Calculated properties

Formula; Space group; Method; Remark; Bulk over shear modulus; Longitudinal sound speed [km/s]; Transverse sound speed [km/s]; Mean sound speed [km/s]; Debye temperature [K]; Minimum lattice thermal conductivity [W/(m K)]
cubic Cu₃SbS₄; P4̄3m, #215; r2SCAN; -; 2.85; 4.90; 2.40; 2.69; 298; 0.75
tetragonal Pd₉Al₂Sb; P4/mmm, #123; r2SCAN; metallic, and in good metals electrons carry most of the heat; 3.26; 4.87; 2.27; 2.56; 309; 0.86
monoclinic MgZn₂O₃; Cc, #9; r2SCAN; -; 3.21; 6.47; 3.04; 3.42; 447; 1.3
trigonal Sc₄Rh₂Pd₃; P3̄m1, #164; r2SCAN; metallic, and in good metals electrons carry most of the heat; 4.33; 4.75; 1.99; 2.26; 262; 0.74
YRuIn3; Pm-3m; r2SCAN; metallic, and in good metals electrons carry most of the heat; 2.11; 4.40; 2.37; 2.65; 284; 0.66
monoclinic Nb₂FeRuAs₂; Pm, #6; r2SCAN; -; 2.30; 6.12; 3.21; 3.59; 422; 1.1
monoclinic LiHoO₂; P2₁/c, #14; r2SCAN; -; 2.23; 5.31; 2.81; 3.14; 401; 1.1
tetragonal MgMnIr₄Ga₂; P4/mmm, #123; r2SCAN; metallic, and in good metals electrons carry most of the heat; 2.00; 5.02; 2.75; 3.07; 380; 1.0
trigonal Sr₃Ga₃TaSi₂O₁₄; P321, #150; r2SCAN; -; 2.08; 5.82; 3.15; 3.52; 443; 1.2
rhombohedral LaCr₃(BO₃)₄; R32, #155; r²SCAN+U; -; 2.62; 7.97; 4.01; 4.50; 621; 1.9
rhombohedral Ca₃Ni₂Al₇; R3̄m, #166; r2SCAN; metallic, and in good metals electrons carry most of the heat; 1.41; 6.77; 4.09; 4.52; 507; 1.2
NaO2; Pbca; r2SCAN; -; 2.32; 4.93; 2.58; 2.88; 368; 1.0
orthorhombic La₅Au₂C₂; Pbam, #55; r2SCAN; metallic, and in good metals electrons carry most of the heat; 2.67; 3.11; 1.55; 1.74; 174; 0.39
hexagonal Mg₄PdPtSi₂; P6̄m2, #187; r2SCAN; metallic, and in good metals electrons carry most of the heat; 1.60; 5.71; 3.33; 3.69; 428; 1.0
tetragonal CaCoGa; P4/nmm, #129; r2SCAN; metallic, and in good metals electrons carry most of the heat; 1.39; 4.69; 2.84; 3.14; 344; 0.78
monoclinic La₂PdSi₂; C2/m, #12; r2SCAN; metallic, and in good metals electrons carry most of the heat; 2.12; 4.42; 2.38; 2.65; 274; 0.62